Calculated properties

1. BST50 (BaSrTi2O6) in Fm-3m, (211) surface plane: r²SCAN (remark: the crystal distorts in a learned potential) surface ionisation potential from a semi-local functional 6.25 eV, surface electron affinity χ from a semilocal functional 4.05 eV
2. Pt6AuGa in P4/mmm: r²SCAN Re(ε) at 633 nm -9.0, imaginary dielectric function ε2(633 nm) 23
3. GdMg2MnH8 in P-3m1: HSE calculated minimum direct band gap 2.28 eV
4. Sr3Pd4P4 in Pmmm: r²SCAN bare plasma frequency ωpl 3.04 eV, square root of the mean-square Fermi velocity 5.24 ×10⁵ m/s, ρ·λ 29.2 ×10⁻¹⁶ Ω m², smallest principal plasma frequency 2.56 eV, largest principal plasma frequency 3.71 eV, ρ0λ along the best axis 20.8 ×10⁻¹⁶ Ω m²